DFT results

Calculations on ScSi2 (I41/amd) with r²SCAN yield a formation enthalpy of -0.50 eV/atom.